1. Nb3Ga2N (P4_132): r2SCAN unscreened Drude ħω_p 1.80 eV, energy of the lowest-lying plasmon 19.45 eV, absorptance averaged over the solar spectrum in the opaque limit 43 %, light transmittance τ_v of a 10 nm layer 21 %, average interband contribution to Im(ε) in the 800–2500 nm range 49
2. Y2AuAs (Cmcm): r2SCAN unscreened Drude ħω_p 3.00 eV, lowest principal unscreened plasma frequency 1.07 eV, energy of the lowest-lying plasmon 13.93 eV, absorptance averaged over the solar spectrum in the opaque limit 56 %, light transmittance τ_v of a 10 nm layer 36 %, width of the photon-energy range with hyperbolic dispersion 0.13 eV
3. TiPd6Al (P4/mmm): r2SCAN unscreened Drude ħω_p 3.41 eV, lowest principal unscreened plasma frequency 2.96 eV, energy of the lowest-lying plasmon 20.57 eV, absorptance averaged over the solar spectrum in the opaque limit 38 %, light transmittance τ_v of a 10 nm layer 11 %, width of the photon-energy range with hyperbolic dispersion 0.00 eV
4. HfPd6Cu5 (Cmmm): r2SCAN unscreened Drude ħω_p 4.71 eV, lowest principal unscreened plasma frequency 4.18 eV, Q_LSP (−ε′/ε″) at 633 nm 0.06, absorptance averaged over the solar spectrum in the opaque limit 39 %, light transmittance τ_v of a 10 nm layer 19 %, width of the photon-energy range with hyperbolic dispersion 0.00 eV